Simulation summary

According to PET-MAD-S 1.6 (machine-learned potential), Al4GaN2P3 (space group R3m) has a conventional cell volume (hexagonal axes, 30 atoms) of 488.2 Å³ and a volume per atom of 16.27 Å³.
At the r2SCAN+U level, Sm2Cu(SO4)2(TeO3)2 (space group P-1) shows a conventional cell volume (21 atoms) of 290.0 Å³ and a volume per atom of 13.81 Å³.
According to r2SCAN+rVV10, SrTiNiAs2 (space group I-4m2) has a conventional cell volume (Z = 2) of 200.2 Å³.
At the DFT (r2SCAN) level, InLu3N4 (space group P2/c) shows a conventional cell volume (Z = 2) of 212.3 Å³ and a volume per atom of 13.27 Å³.
At the DFT-PBEsol level, MnV7 (space group Im-3m) shows a conventional cell volume of 200.2 Å³ and a number of atoms in the cell of 16.
According to DFT (LDA), ZnCd2S3 (space group P-3m1) has a conventional cell volume (Z = 1) of 108.6 Å³ and a volume per atom of 18.09 Å³.
According to PET-OMat-S (machine-learned potential), Sn8CuAu (space group C222) has a conventional cell volume (Z = 2) of 511.3 Å³ and a volume per atom of 25.56 Å³.
According to DFT (r2SCAN), Ti3Be4Si4 (space group Immm) has a conventional cell volume of 268.6 Å³, a number of atoms in the cell of 22 and a volume per atom of 12.21 Å³.
According to DFT-PBEsol, In5AgCu3 (space group I-4m2) has a conventional cell volume of 356.0 Å³ and a number of formula units Z of 2.
At the DFT (r2SCAN) level, Zn4KAsTe3 (space group P6_3mc) shows a conventional cell volume (18 atoms) of 490.0 Å³.
At the DFT (r2SCAN) level, TbH3 (space group Fm-3m) shows a conventional cell volume of 138.9 Å³ and a number of formula units Z of 4.
According to DFT (r2SCAN), ZrSr3Se5 (space group C2/m) has a conventional cell volume (Z = 10) of 2661 Å³.
At the DFT (r2SCAN) level, In8SnPb (space group C2/m) shows a conventional cell volume (20 atoms) of 541.0 Å³.
According to MACE-MPA-0 (machine-learned potential), weberite-type TaY3O7 (space group C222_1) has a conventional cell volume (44 atoms) of 602.7 Å³.
According to PET-OMat-S (machine-learned potential), CaO2 (space group C2/c) has a conventional cell volume of 153.3 Å³, a number of formula units Z of 4 and a volume per atom of 12.78 Å³.
According to DFT (r2SCAN), Sr3Li4Si2N6 (space group C2/m) has a conventional cell volume of 365.4 Å³ and a number of formula units Z of 2.
At the r2SCAN+D3(BJ) level, γ′-GaSe (space group R-3m) shows a conventional cell volume (hexagonal axes) of 294.8 Å³ and a number of atoms in the cell of 12.
At the r2SCAN+rVV10 level, SnTl4Se3S (space group Cc) shows a conventional cell volume (36 atoms) of 1084 Å³ and a volume per atom of 30.11 Å³.
At the r2SCAN+rVV10 level, sinoite (Si2ON2) shows a conventional cell volume of 235.6 Å³ and a number of atoms in the cell of 20.
According to MACE-MPA-0 (machine-learned potential), MoWSi4 (space group Cmmm) has a conventional cell volume of 162.4 Å³ and a number of formula units Z of 2.
At the DFT (r2SCAN) level, Y4Cu3Al5 (space group Amm2) shows a conventional cell volume (Z = 2) of 451.7 Å³.
At the DFT (r2SCAN) level, Cu2MgCaAs2 (space group P-3m1) shows a conventional cell volume of 108.5 Å³ and a number of atoms in the cell of 6.
According to DFT-PBEsol, CoFeB2 (space group Pmc2_1) has a conventional cell volume (Z = 2) of 60.99 Å³.
According to PET-MAD-S 1.6 (machine-learned potential), Ba8SbP3 (space group Amm2) has a conventional cell volume of 892.5 Å³ and a number of formula units Z of 2.
At the MACE-MPA-0 (machine-learned potential) level, tetragonal Na3SbS4 (space group P-42_1c) shows a conventional cell volume (16 atoms) of 387.6 Å³.
At the DFT (r2SCAN) level, CuMgAs (space group P4/nmm) shows a conventional cell volume (6 atoms) of 97.92 Å³ and a volume per atom of 16.32 Å³.
According to DFT-PBEsol, Zr10AlSi6Sn (space group P-31m) has a conventional cell volume of 331.4 Å³ and a number of atoms in the cell of 18.
At the r2SCAN+rVV10 level, Cu4K3Se4 (space group P-6m2) shows a conventional cell volume of 280.6 Å³ and a number of atoms in the cell of 11.
At the DFT-PBE level, IrCoW5Mo (space group Pmm2) shows a conventional cell volume of 122.8 Å³ and a number of atoms in the cell of 8.
At the DFT-PBEsol level, CSiO4 (space group P2_1) shows a conventional cell volume (Z = 2) of 118.3 Å³.
At the r2SCAN+rVV10 level, half-Heusler BiPtSc shows a conventional cell volume of 269.8 Å³ and a number of atoms in the cell of 12.
According to DFT (r2SCAN), AlNi3B (space group P6_3/mmc) has a conventional cell volume of 102.8 Å³ and a number of atoms in the cell of 10.